{"compound": "Ga5As2Bi3", "space_group": "I-4m2", "method": "DFT-r2SCAN", "average DOS within approximately ±0.2 eV of the Fermi level [states/eV per atom]": 0.042}
{"compound": "orthorhombic RbIn3O5", "space_group": "Pnma, No. 62", "method": "r2SCANh", "theoretical electronic band gap [eV]": 2.9}
{"compound": "NbFeSb(110) [F-43m]/HfO2(110) [Fm-3m]", "method": "r2SCAN+rVV10", "W_sep [J/m²]": 1.84, "smallest cross-interface atomic separation [angstrom]": 1.99, "potential step due to the interface dipole [eV]": 1.33}
{"compound": "monoclinic LaAsP4", "space_group": "P21/m, No. 11", "method": "DFT-HSE06", "theoretical electronic band gap [eV]": 0.6}